Calculated properties

Q: What does DFT (r2SCAN) give for SnBa₂F₈(110) in C2/m, no. 12 (outermost layer F, subsurface Ba)?
A: The outer atoms move out from slab middle (F) is 0.08 Å.

Q: What does r²SCAN+rVV10 give for Ga₂S₃(0001) in R-3m, no. 166 (outermost layer S, subsurface Ga)?
A: The outer atoms move out from slab middle (S) is 0.00 Å.

Q: What does r²SCAN+rVV10 give for the (010) surface of CdZn2Te3 in Cc (ending in CdZnTe over Te)?
A: The outer atoms move out from slab middle (Cd) is -0.55 Å, the outer atoms move out from slab middle (Zn) is -0.59 Å and the outer atoms move out from slab middle (Te) is 0.18 Å.

Task: estimate the DFT (r2SCAN) result for GaNi₂O₄(100) in Fd-3m, no. 227 (outermost layer a half layer of Ga, subsurface Ni₂O₄).
Answer: outer atoms move out from slab middle (Ga) -1.21 Å

Task: estimate the DFT (r2SCAN) result for the (10-10) surface of Ba2MgH6 in P-3m1 (ending in BaH over 2 H).
Answer: outer atoms move out from slab middle (Ba) -0.24 Å and outer atoms move out from slab middle (H) 0.03 Å

Task: estimate the DFT (r2SCAN) result for CoNb₂Si₂(112) in Immm, no. 71 (outermost layer Si, subsurface Nb).
Answer: outer atoms move out from slab middle (Si) 0.08 Å

Q: What does DFT (r2SCAN) give for B-type Dy₂O₃(20-1) (outermost layer O, subsurface O and 2 Dy)?
A: The outer atoms move out from slab middle (O) is -0.08 Å.

Q: What does DFT (r2SCAN) give for PtHo₃(010) in Pnma, no. 62 (outermost layer Ho, subsurface HoPt)?
A: The outer atoms move out from slab middle (Ho) is -0.21 Å.